Simulation summary

Q: What does rVV10 give for Ge2Sb2SnTe6 (space group R3m)?
A: The heat of formation is -0.13 eV/atom.